Computed values

When triclinic Ni5(SeO3)4Br2 in #2 is calculated with r2SCAN+U, the S_vib at 50 K is 48 J/(mol K), the S_vib at 100 K is 154 J/(mol K), the S_vib at 200 K is 361 J/(mol K), the S_vib at 298 K is 524 J/(mol K), the S_vib at 600 K is 869 J/(mol K) and the S_vib at 1000 K is 1150 J/(mol K).
When KFeSe2 in C2/c is calculated with r2SCAN+rVV10, the S_vib at 50 K is 26.0 J/(mol K), the S_vib at 100 K is 65.2 J/(mol K), the S_vib at 200 K is 121.2 J/(mol K), the S_vib at 298 K is 158.4 J/(mol K), the S_vib at 600 K is 226.0 J/(mol K) and the S_vib at 1000 K is 276.8 J/(mol K).
When monoclinic ordered Hf0.5Ti0.5S2 in #10 is calculated with r2SCAN+rVV10, the S_vib at 50 K is 8.7 J/(mol K), the S_vib at 100 K is 25.5 J/(mol K), the S_vib at 200 K is 59.1 J/(mol K), the S_vib at 298 K is 84.6 J/(mol K), the S_vib at 600 K is 133.8 J/(mol K) and the S_vib at 1000 K is 171.6 J/(mol K).
When La2O2S in P63/mmc is calculated with DFT (r2SCAN), the S_vib at 50 K is 10.0 J/(mol K), the S_vib at 100 K is 38.0 J/(mol K), the S_vib at 200 K is 93.0 J/(mol K), the S_vib at 298 K is 134.5 J/(mol K), the S_vib at 600 K is 216.0 J/(mol K) and the S_vib at 1000 K is 278.5 J/(mol K).
We ran r2SCAN+rVV10 on monoclinic Ba2GeTe2Se2 in #11 and found that its S_vib at 50 K is 65.1 J/(mol K), its S_vib at 100 K is 147.0 J/(mol K), its S_vib at 200 K is 252.7 J/(mol K), its S_vib at 298 K is 318.5 J/(mol K), its S_vib at 600 K is 438.9 J/(mol K) and its S_vib at 1000 K is 527.8 J/(mol K).
When B2 AuZn is calculated with DFT (r2SCAN), the S_vib at 50 K is 22.0 J/(mol K), the S_vib at 100 K is 46.4 J/(mol K), the S_vib at 200 K is 77.6 J/(mol K), the S_vib at 298 K is 96.8 J/(mol K), the S_vib at 600 K is 131.2 J/(mol K) and the S_vib at 1000 K is 156.6 J/(mol K).
When orthorhombic BaSrMgS3 in #62 is calculated with r2SCAN+rVV10, the S_vib at 50 K is 20.4 J/(mol K), the S_vib at 100 K is 65.4 J/(mol K), the S_vib at 200 K is 141.6 J/(mol K), the S_vib at 298 K is 195.0 J/(mol K), the S_vib at 600 K is 295.2 J/(mol K) and the S_vib at 1000 K is 370.8 J/(mol K).
When full-Heusler Ru2TiGe is calculated with DFT (r2SCAN), the S_vib at 50 K is 4.4 J/(mol K), the S_vib at 100 K is 25.6 J/(mol K), the S_vib at 200 K is 72.8 J/(mol K), the S_vib at 298 K is 107.6 J/(mol K), the S_vib at 600 K is 174.0 J/(mol K) and the S_vib at 1000 K is 224.4 J/(mol K).
When Ni5Ir in P-62m is calculated with DFT (r2SCAN), the S_vib at 50 K is 10.8 J/(mol K), the S_vib at 100 K is 49.2 J/(mol K), the S_vib at 200 K is 124.2 J/(mol K), the S_vib at 298 K is 178.2 J/(mol K), the S_vib at 600 K is 278.4 J/(mol K) and the S_vib at 1000 K is 354.0 J/(mol K).
We ran r2SCAN+rVV10 on orthorhombic K2AgBi in #63 and found that its S_vib at 50 K is 46.0 J/(mol K), its S_vib at 100 K is 98.4 J/(mol K), its S_vib at 200 K is 162.4 J/(mol K), its S_vib at 298 K is 201.2 J/(mol K), its S_vib at 600 K is 270.4 J/(mol K) and its S_vib at 1000 K is 321.2 J/(mol K).
Measurements on TiSi2 (Fddd) find a standard entropy of 61.1 J/(mol K) (orthorhombic, 298 K). We ran DFT (r2SCAN) on C54 titanium disilicide (TiSi2) and found that its S_vib at 50 K is 1.2 J/(mol K), its S_vib at 100 K is 9.9 J/(mol K), its S_vib at 200 K is 37.5 J/(mol K), its S_vib at 298 K is 61.2 J/(mol K), its S_vib at 600 K is 109.2 J/(mol K) and its S_vib at 1000 K is 146.4 J/(mol K).
We ran r2SCAN+rVV10 on orthorhombic CsAgCl2 and found that its S_vib at 50 K is 42.8 J/(mol K), its S_vib at 100 K is 91.2 J/(mol K), its S_vib at 200 K is 152.8 J/(mol K), its S_vib at 298 K is 190.8 J/(mol K), its S_vib at 600 K is 259.6 J/(mol K) and its S_vib at 1000 K is 310.4 J/(mol K).
When orthorhombic lanthanum yttriate (LaYO3) in #73 is calculated with DFT (r2SCAN), the S_vib at 50 K is 7.5 J/(mol K), the S_vib at 100 K is 29.0 J/(mol K), the S_vib at 200 K is 76.0 J/(mol K), the S_vib at 298 K is 114.5 J/(mol K), the S_vib at 600 K is 194.0 J/(mol K) and the S_vib at 1000 K is 256.0 J/(mol K).
When KAs4O6Br in P6/mmm is calculated with r2SCAN+rVV10, the S_vib at 50 K is 46 J/(mol K), the S_vib at 100 K is 119 J/(mol K), the S_vib at 200 K is 235 J/(mol K), the S_vib at 298 K is 323 J/(mol K), the S_vib at 600 K is 505 J/(mol K) and the S_vib at 1000 K is 652 J/(mol K).
We ran DFT (r2SCAN) on monoclinic Cu2CdGeSeS3 in #8 and found that its S_vib at 50 K is 37.6 J/(mol K), its S_vib at 100 K is 99.2 J/(mol K), its S_vib at 200 K is 199.2 J/(mol K), its S_vib at 298 K is 269.6 J/(mol K), its S_vib at 600 K is 403.2 J/(mol K) and its S_vib at 1000 K is 504.0 J/(mol K).
We ran DFT (r2SCAN) on Ga5O7(OH) in P63mc and found that its S_vib at 50 K is 8 J/(mol K), its S_vib at 100 K is 42 J/(mol K), its S_vib at 200 K is 134 J/(mol K), its S_vib at 298 K is 220 J/(mol K), its S_vib at 600 K is 419 J/(mol K) and its S_vib at 1000 K is 582 J/(mol K).
When Cs3ZnCl5 in I4/mcm is calculated with r2SCAN+rVV10, the S_vib at 50 K is 90.0 J/(mol K), the S_vib at 100 K is 195.3 J/(mol K), the S_vib at 200 K is 330.3 J/(mol K), the S_vib at 298 K is 414.9 J/(mol K), the S_vib at 600 K is 568.8 J/(mol K) and the S_vib at 1000 K is 683.1 J/(mol K).
We ran DFT (r2SCAN) on Ca3RhO6 in R-3 and found that its S_vib at 50 K is 8 J/(mol K), its S_vib at 100 K is 40 J/(mol K), its S_vib at 200 K is 120 J/(mol K), its S_vib at 298 K is 192 J/(mol K), its S_vib at 600 K is 345 J/(mol K) and its S_vib at 1000 K is 467 J/(mol K).
When orthorhombic CsNiPdF5 in #74 is calculated with r2SCAN+U, the S_vib at 50 K is 34.4 J/(mol K), the S_vib at 100 K is 85.6 J/(mol K), the S_vib at 200 K is 172.0 J/(mol K), the S_vib at 298 K is 236.0 J/(mol K), the S_vib at 600 K is 364.8 J/(mol K) and the S_vib at 1000 K is 464.0 J/(mol K).
When MgAgSb in F-43m is calculated with r2SCAN+rVV10, the S_vib at 50 K is 19.2 J/(mol K), the S_vib at 100 K is 48.9 J/(mol K), the S_vib at 200 K is 92.4 J/(mol K), the S_vib at 298 K is 120.6 J/(mol K), the S_vib at 600 K is 171.9 J/(mol K) and the S_vib at 1000 K is 210.0 J/(mol K).
When trigonal BiFePtO6 in #163 is calculated with r2SCAN+U, the S_vib at 50 K is 10.8 J/(mol K), the S_vib at 100 K is 43.2 J/(mol K), the S_vib at 200 K is 114.3 J/(mol K), the S_vib at 298 K is 176.4 J/(mol K), the S_vib at 600 K is 312.3 J/(mol K) and the S_vib at 1000 K is 422.1 J/(mol K).
In the lab, CoP3 (Im-3) shows a standard entropy of 98.4 J/(mol K) (298 K). When CoP3 in Im-3 is calculated with DFT (r2SCAN), the S_vib at 50 K is 1.2 J/(mol K), the S_vib at 100 K is 9.2 J/(mol K), the S_vib at 200 K is 39.2 J/(mol K), the S_vib at 298 K is 68.0 J/(mol K), the S_vib at 600 K is 129.6 J/(mol K) and the S_vib at 1000 K is 178.8 J/(mol K).
We ran DFT (r2SCAN) on tetragonal Zr2Pd2InSb in #122 and found that its S_vib at 50 K is 18.6 J/(mol K), its S_vib at 100 K is 70.2 J/(mol K), its S_vib at 200 K is 154.2 J/(mol K), its S_vib at 298 K is 210.0 J/(mol K), its S_vib at 600 K is 312.0 J/(mol K) and its S_vib at 1000 K is 388.2 J/(mol K).
We ran DFT (r2SCAN) on tetragonal FeON in #139 and found that its S_vib at 50 K is 2.7 J/(mol K), its S_vib at 100 K is 12.6 J/(mol K), its S_vib at 200 K is 37.8 J/(mol K), its S_vib at 298 K is 59.4 J/(mol K), its S_vib at 600 K is 104.4 J/(mol K) and its S_vib at 1000 K is 140.1 J/(mol K).